First-principles data

r2SCAN+SOC gives the (001) face of rock-salt TlBr [Fm-3m] (d_slab = 6.8 Å) a surface electron affinity (EA) of 2.61 eV.
PBEsol gives the (010) face of TaLaO4 [Cmc2_1] (d_slab = 22.0 Å) a surface electron affinity (EA) of 3.04 eV.
LDA gives the (100) surface of Si5C3Ge2 [C2] (15.3 Å film) a surface electron affinity (EA) of 4.41 eV.
PBE+D3(BJ) predicts that a freestanding sheet of ordered InSe0.5S0.5 (remark: doubtful) has an electron affinity (EA) of 4.56 eV.